Calculated properties

Sc5N4 (#166) by rVV10 -> unit cell volume (hexagonal axes) 355.1 Å³, number of atoms in the cell 27
ordered Mo0.5W0.5 (#65) by DFT (PBEsol) -> unit cell volume (4 atoms) 62.48 Å³, volume per atom 15.62 Å³
TiNbIn (#194) by r2SCAN meta-GGA -> unit cell volume 110.7 Å³, number of formula units Z 2, volume per atom 18.45 Å³
InGa3P2Sb2 (#160) by r2SCAN+SOC -> unit cell volume (hexagonal axes) 619.9 Å³, number of formula units Z 3, volume per atom 25.83 Å³
Sr3Zr2Nb2O12 (#166) by r2SCAN meta-GGA -> unit cell volume (hexagonal axes, 57 atoms) 799.1 Å³
Sn2Ge3SiN8 (#6) by PET-MAD-S 1.6 (machine-learned potential) -> unit cell volume 185.7 Å³, number of formula units Z 1
HfMoCN (#156) by WC -> unit cell volume 43.34 Å³, number of atoms in the cell 4
YLu3Ni4Sb4 (#215) by DFT (PBEsol) -> unit cell volume (Z = 1) 238.5 Å³, volume per atom 19.87 Å³